Cr$_{2}$TiSe$_{4}$ (C2/m) was studied in DFT-r2SCAN, where its largest local moment equals 3.16 Bohr magnetons, its magnetization equals 0.66 T, its unsigned degree of spin polarisation at E$_{F}$ equals 100 % and its lowest energy among non-FM spin configurations, referenced to FM equals 26 meV per magnetic atom.

Within DFT-r2SCAN, Mn$_{3}$Fe$_{4}$ (I4/mmm) (remark: the magnetic order is undecided) is found to have a largest local moment of 3.50 Bohr magnetons, a magnetization of 0.50 T, an unsigned degree of spin polarisation at E$_{F}$ of 3 % and a lowest energy among non-FM spin configurations, referenced to FM of -91 meV per magnetic atom.

Within DFT-r2SCAN, La$_{3}$CuGe$_{3}$ (Imm2) is found to have a largest local moment of 0.20 Bohr magnetons, a magnetization of 0.00 T, an unsigned degree of spin polarisation at E$_{F}$ of 0.00 % and a lowest energy among non-FM spin configurations, referenced to FM of -4 meV per magnetic atom.

Y$_{2}$Co$_{2}$Se$_{5}$ (P$\bar{4}$m2) was studied in r2SCAN+rVV10, where its largest local moment equals 2.27 Bohr magnetons, its magnetization equals 0.00 T and its lowest energy among non-FM spin configurations, referenced to FM equals -138 meV per magnetic atom.

Within r2SCAN+U, CuVF$_{3}$ (R$\bar{3}$c) is found to have a largest local moment of 2.28 Bohr magnetons, a magnetization of 0.00 T and a lowest energy among non-FM spin configurations, referenced to FM of -2 meV per magnetic atom.

Within r2SCAN+U, copper(II) gallate (CuGa$_{2}$O$_{4}$) (I4$_{1}$/amd) is found to have a largest local moment of 0.74 Bohr magnetons, a magnetization of 0.00 T and a lowest energy among non-FM spin configurations, referenced to FM of -4 meV per magnetic atom.

Fe$_{3}$Zn$_{5}$ (Cmmm) was studied in DFT-r2SCAN, where its largest local moment equals 2.69 Bohr magnetons, its magnetization equals 0.83 T, its unsigned degree of spin polarisation at E$_{F}$ equals 12 % and its lowest energy among non-FM spin configurations, referenced to FM equals 33 meV per magnetic atom.

Within r2SCAN+rVV10, Mn$_{3}$Al$_{2}$Si$_{4}$ (I4/mmm) (remark: the magnetic order is undecided) is found to have a largest local moment of 1.13 Bohr magnetons, a magnetization of 0.11 T, an unsigned degree of spin polarisation at E$_{F}$ of 90 % and a lowest energy among non-FM spin configurations, referenced to FM of -1 meV per magnetic atom.

Ca2Y3Ge3 (P63/mcm) was studied in DFT-r2SCAN (remark: the magnetic order is undecided), where its largest local moment equals 0.08 Bohr magnetons, its magnetization equals 0.05 T and its unsigned degree of spin polarisation at E$_{F}$ equals 38 %.

Within r2SCAN+U+rVV10, CoHfSnO6 (P321) is found to have a largest local moment of 0.96 Bohr magnetons, a magnetization of 0.00 T and a lowest energy among non-FM spin configurations, referenced to FM of -6 meV per magnetic atom.

Within r2SCAN+U, InVO$_{3}$ (C2) is found to have a largest local moment of 1.56 Bohr magnetons, a magnetization of 0.00 T and a lowest energy among non-FM spin configurations, referenced to FM of -3 meV per magnetic atom.

Within r2SCANh, CrCd4In7Sn4As16 (I-4) is found to have a largest local moment of 3.25 Bohr magnetons and a magnetization of 0.04 T.